First-principles data

crystal; space group; method; remark; result
AuBr; Cmme; r2SCAN+D4; -; net magnetic moment 0.00 μB/formula unit
half-Heusler TaFeSb; F-43m; r2SCAN+rVV10; -; magnetic moment 0.00 μB per formula unit
KNa2CuGe4; Pmmn; PBE; -; magnetic moment 0.00 μB per formula unit
Fr2CuF6; I4/mmm; r²SCAN; -; magnetic moment 1.00 μB per formula unit
Ag2ZnSnS3; Cm; r2SCAN+rVV10; -; magnetic moment 0.00 μB per formula unit
MnAu2GeS4; I-4; r²SCAN; -; net magnetic moment 0.00 μB/formula unit
La3CuO6; P2/m; r2SCAN+U+rVV10; -; total magnetization per formula unit 0.00 μ_B
T-phase BiFeO3; -; PBE; -; magnetic moment 0.00 μB per formula unit
Ca2Sc2O5; Cmcm; r²SCAN; -; total magnetization per formula unit 0.00 μ_B
EuSe2; I4/mcm; PBEsol; in its own antiferromagnetic order; total magnetization per formula unit 0.00 μ_B
YCuOSe; P4/nmm; r²SCAN; -; magnetic moment 0.00 μB/formula unit
CrHfPt6; P4/mmm; r²SCAN; another spin order may be lower; magnetic moment 3.40 μB/formula unit
NaTiNBr; R3m; PBE; another spin order may be lower; total magnetic moment 1.00 μB/formula unit
SrCaPt; F-43m; PBE; -; total magnetization per formula unit 0.00 μ_B
PmCuSi; P63/mmc; r²SCAN; 4f moments left out; magnetic moment 0.00 μB/formula unit
Zr6CoSn2; P-62m; r²SCAN; -; total magnetic moment per formula unit 0.00 μB
Li7Si3; C2/m; PBE; -; total spin moment 0.00 μB/formula unit
Ca3W2O3N4; Cmc21; rev-vdW-DF2; -; net magnetic moment 0.00 μB per formula unit
SrPt3O6; Immm; r²SCAN; -; total magnetic moment 0.00 μB per formula unit
Hf6CrMn3Ga2N2; Imma; r²SCAN; the magnetic order is undecided; magnetic moment per formula unit 0.00 μB
CoRh6Zn; C2/m; r²SCAN; -; magnetic moment 0.00 μB per formula unit
KOsF6; R-3; PBEsol; other calculations of this phase find no net moment; magnetic moment 3.00 μB/formula unit
CaAgP; Pnma; r²SCAN; -; total magnetic moment 0.00 μB/formula unit
WTi2VO8; Cmmm; HSE06; not the ground state; magnetic moment 3.0 μB/formula unit